Q: What does r²SCAN give for ScAl2 (space group P6_3/mmc)?
A: The net magnetic moment is 0.00 μB per formula unit.